Simulation summary

crystal	space group	system	method	remark	result
PtSnS4	P-4m2	-	DFT-PBEsol	-	ΔH_f -0.46 eV/atom
Ru3CrSi2	P-3m1	double counting: fixed, bands: r2scan, kelvin: 600	r²SCAN+DMFT at 600 K with a fixed double counting	-	relative DMFT spectral weight of the magnetic ions at the poorer gap edge (taken as 0 for no gap or a gap set by a wide band) 47 %
Bi2Au2PdSb2	C2/m	-	r²SCAN+rVV10	-	EFG tensor eigenvalue V_zz for Pd -2.20 ×10²¹ V/m²; magnitude of C_Q(Pd) 35.2 MHz; highest Pd NQR frequency 10.4 MHz; EFG tensor eigenvalue V_zz for Bi 27.8 ×10²¹ V/m²; asymmetry parameter of the electric field gradient at Bi 0.07
Au12Ta	Im-3	-	DFT-r2SCAN	-	ΔH_f 0.03 eV/atom
Mn2WSe4	P1	-	DFT-r2SCAN	-	average Bader volume of W 15.3 Å³; average Bader volume of Mn 10.9 Å³; average Bader volume of Se 29.0 Å³
MnBi4Te7	C2/m	-	r²SCAN+rVV10	-	shear modulus G 16.9 GPa; Young's modulus 43.2 GPa; Poisson ratio 0.28; mass density 7.36 g/cm³; bulk modulus (K) 31.8 GPa; A^U 1.1
CaSrSi2P4	I-4	-	DFT-r2SCAN	-	largest electro-optic tensor element r_ij 4.51 pm/V; maximum n³r 120 pm/V; largest electro-optic n³r normalised to the permittivity along the field 4.73 pm/V
PdNiK4S4	C2/m	under biaxial strain of -3.6% in the (001) plane	DFT-PBEsol	-	cell volume per atom 21.8 A^3/atom
bilayer with PtTe2 on top of PdSe2	-	-	r²SCAN+rVV10 with HSE06 band edges	-	ΔE_c (PtTe2 relative to PdSe2) -0.283 eV
wurtzite magnesium selenide	-	-	r²SCAN+rVV10	-	vibrational free energy F_vib at T = 50 K 35 meV atom⁻¹; vibrational free energy F_vib at T = 100 K 31 meV atom⁻¹; vibrational free energy F_vib at T = 200 K 13 meV atom⁻¹; vibrational free energy F_vib at T = 298 K -16 meV atom⁻¹; vibrational free energy F_vib at T = 600 K -145 meV atom⁻¹; vibrational free energy F_vib at T = 1000 K -376 meV atom⁻¹
BaRuSi	P4/nmm	99Ru Mössbauer spectrum	DFT-r2SCAN	-	isomer shift (IS) at the Ru site relative to Ru metal -0.34 mm/s; electric quadrupole interaction parameter eQV_zz for ruthenium 0.76 mm/s; EFG tensor eigenvalue V_zz for Ru 9.84 ×10²¹ V/m²; asymmetry parameter of the electric field gradient at Ru 0.00
MnK2H5	P4/mmm	-	DFT-r2SCAN	-	mean-field estimate of the ordering temperature 396 K; paramagnetic Curie–Weiss temperature -284 K; bandwidth of spin-wave excitations 63 meV; maximum magnon propagation speed 37 km/s; lowest magnon velocity 3.0 km/s
silver tetrafluoroaurate (001) surface	I4/mcm	terminated by half a plane of Au over 2 F, from the bulk band edges	DFT-HSE06	-	E_vac − E_CBM 5.91 eV
RuNaKCl6	P-31c	-	r²SCAN+rVV10	-	EFG tensor eigenvalue V_zz for Cl 18.4 ×10²¹ V/m²; asymmetry parameter of the electric field gradient at Cl 0.26; magnitude of C_Q(Cl) 36.3 MHz; highest Cl NQR frequency 18.3 MHz
Rh4Li8O11	P1	-	DFT-r2SCAN	-	density of states at the Fermi energy 0.24 per eV per atom
KRbCs4Sb2	P-62m	-	PET-OMat-S (machine-learned potential)	-	compression modulus 9 GPa
PbZn2Au	P4/mmm	in the AuZn2Ga lattice	DFT-r2SCAN	-	nearest-neighbor distance averaged over all atoms 2.511 angstrom; average Pb-site bond length (10 nearest neighbors) 2.791 angstrom
AuPd7Te2	I4/mmm	-	DFT-r2SCAN	-	cell volume per atom 18.0 A^3/atom
Ir3CoLa2B4C2	C222	-	r²SCAN-L	doubtful: it includes the strain energy of another functional's geometry	ΔH_f -0.57 eV/atom
Rh4Zn	I4/m	-	DFT-r2SCAN	-	lightness (L*) 90; CIELAB a* 0.00; b* value 2; CIE 1976 a,b chroma 2
Cu5Pd6Ge	Cmmm	-	DFT-r2SCAN	-	ε′(633 nm) -9.4; ε_2 at 633 nm 18
PdO2F2	P-1	under biaxial strain of +1.6% in the (100) plane	rev-vdW-DF2	-	calculated lowest direct band-gap energy E_dir 0.954 eV
MoCa2SrN4	Pmn2_1	at 8 gigapascals	N12	doubtful	average electron effective mass 1.50 m₀
PtMnLi4O6	C2	-	r²SCAN+U	-	average electron effective mass 1.90 m₀
Ag2YF5	Pnma	-	DFT-r2SCAN	-	effective electron mass in the b direction 0.49 m₀; electron effective mass m_e* along the a direction 0.52 m₀; electron effective mass m_e* along the c direction 0.54 m₀
BiKRb2Br6	P2_1/c	-	r²SCAN+rVV10	-	average Bader charge of Rb 0.86 e; average Bader charge of K 0.84 e; average Bader charge of Bi 1.55 e; average Bader charge of Br -0.68 e
cobalt hydroxide phosphate	Pnnm	-	r²SCAN+U shifted to the HSE06 gap	-	n_a(589 nm) 1.70; real part of the refractive index for E ∥ b at 589 nm 1.72; index of refraction along c at a wavelength of 589 nm 1.72
Rh2Si	Pnma	neutral Si vacancy, Si-rich	DFT-r2SCAN	-	E_form 3.65 eV
CoCu3Rb2F12	C2/m	-	DFT-HSE06	-	calculated energy gap 0.13 eV
BeBiF5	C2/c	-	DFT-r2SCAN	-	shortest Be–F bond length 1.55 angstrom; shortest Bi–F bond length 2.26 angstrom
ReO2F3	P21/c	-	r²SCAN+rVV10	-	specific heat at constant volume at 298 K 0.408 J/(g K)
C12H16Br2N4NiO4	P2_1/c	-	r²SCAN+rVV10	-	μ_0M_s 0.058 T